First-principles data

Task: estimate the AMSET without the carriers' screening of phonons (r2SCAN's bands fitted to HSE06's, with spin-orbit coupling) result for BaNiC₂ (P4₁) (temperature: 600, bands: hse06, carriers: electrons, doping: 19).
Answer: n-type Seebeck coefficient S (10¹⁹ cm⁻³, 600 K, AMSET) -449 μV/K, peak n-type thermoelectric power factor S²σ at 600 K from AMSET 11.2 μW/(cm K²), AMSET power factor at 600 K and optimal electron doping along the most favourable axis 13.4 μW/(cm K²), n-type power factor anisotropy at 600 K (AMSET, best-axis peak over worst-axis value at the same doping) 1.8 and peak n-type ZT at 600 K with an assumed lattice thermal conductivity 0.52